Simulation summary

a dielectric-dependent hybrid + spin-orbit coupling predicts that PbZrO3/BaSn0.5Ge0.5O3 on BaSn0.5Ge0.5O3(001) has a VBO (PbZrO3 − BaSn0.5Ge0.5O3) of 1.041 eV, a calculated bandgap of PbZrO3 of 3.333 eV and a calculated bandgap of BaSn0.5Ge0.5O3 of 2.042 eV.
a dielectric-dependent hybrid + spin-orbit coupling gives the interface of YScO3 with SrZrO3 grown on BiScO3(001) a VBO (YScO3 − SrZrO3) of 0.637 eV, a calculated bandgap of YScO3 of 6.38 eV and a calculated bandgap of SrZrO3 of 5.88 eV.
a dielectric-dependent hybrid + spin-orbit coupling predicts that the interface of SrxPb1−xZrO3 (x = 0.5) with SrSnO3 grown on SrSnO3(001) has a VBO (Sr0.5Pb0.5ZrO3 − SrSnO3) of 1.504 eV, a calculated bandgap of Sr0.5Pb0.5ZrO3 of 4.153 eV and a calculated bandgap of SrSnO3 of 4.281 eV.
a dielectric-dependent hybrid + spin-orbit coupling gives the interface of β-Ga2O3 with β-AlGaO3 grown on β-Al0.75Ga1.25O3(010) (remark: this method failed a lab check: barrier for holes) a VBO (β-Ga2O3 − β-AlGaO3) of 0.00637 eV.
a dielectric-dependent hybrid + spin-orbit coupling gives NaNbO3/La0.5Y0.5GaO3 on La0.5Y0.5GaO3(001) a VBO (NaNbO3 − La0.5Y0.5GaO3) of -0.060 eV, a calculated bandgap of NaNbO3 of 3.539 eV and a calculated bandgap of La0.5Y0.5GaO3 of 6.121 eV.
a dielectric-dependent hybrid + spin-orbit coupling gives β-In0.25Ga1.75O3/β-Al0.25Ga1.75O3 on β-Ga2O3(010) (remark: this method failed a lab check: barrier for holes) a VBO (β-In0.25Ga1.75O3 − β-Al0.25Ga1.75O3) of -0.065 eV.
a dielectric-dependent hybrid + spin-orbit coupling predicts that Ba0.5Pb0.5SnO3/LaLuO3 on BaSnO3(001) has a VBO (Ba0.5Pb0.5SnO3 − LaLuO3) of -0.393 eV, a calculated bandgap of Ba0.5Pb0.5SnO3 of 2.958 eV and a calculated bandgap of LaLuO3 of 6.608 eV.
a dielectric-dependent hybrid + spin-orbit coupling gives the interface of β-(AlxGa1−x)2O3 (x = 0.25) with β-Al1.25In0.5Ga0.25O3 grown on β-Ga2O3(010) (remark: this method failed a lab check: barrier for holes) a VBO (β-Al0.5Ga1.5O3 − β-Al1.25In0.5Ga0.25O3) of 0.213 eV.
a dielectric-dependent hybrid + spin-orbit coupling predicts that BiScO3/PbZr0.25Sn0.75O3 on KTaO3(001) has a VBO (BiScO3 − PbZr0.25Sn0.75O3) of 0.346 eV, a calculated bandgap of BiScO3 of 3.525 eV and a calculated bandgap of PbZr0.25Sn0.75O3 of 3.321 eV.
a dielectric-dependent hybrid + spin-orbit coupling gives the interface of PbSnO3 with La0.5Bi0.5Al0.75Sc0.25O3 grown on GdScO3(001) a VBO (PbSnO3 − La0.5Bi0.5Al0.75Sc0.25O3) of 0.165 eV, a calculated bandgap of PbSnO3 of 3.220 eV and a calculated bandgap of La0.5Bi0.5Al0.75Sc0.25O3 of 4.354 eV.
a dielectric-dependent hybrid + spin-orbit coupling gives the interface of BaHfxSn1−xO3 (x = 0.25) with BaSnO3 grown on BaHf0.25Sn0.75O3(001) a VBO (BaHf0.25Sn0.75O3 − BaSnO3) of -0.026 eV, a calculated bandgap of BaHf0.25Sn0.75O3 of 4.521 eV and a calculated bandgap of BaSnO3 of 2.965 eV.
a dielectric-dependent hybrid + spin-orbit coupling gives the interface of BaGeO3 with BiScO3 grown on BiScO3(001) a VBO (BaGeO3 − BiScO3) of -0.757 eV, a calculated bandgap of BaGeO3 of 1.899 eV and a calculated bandgap of BiScO3 of 3.488 eV.
a dielectric-dependent hybrid + spin-orbit coupling predicts that the interface of β-(AlxGa1−x)2O3 (x = 0.125) with β-(AlxGa1−x)2O3 (x = 0.375) grown on β-Al0.25Ga1.75O3(010) (remark: this method failed a lab check: barrier for holes) has a VBO (β-Al0.25Ga1.75O3 − β-Al0.75Ga1.25O3) of 0.004 eV.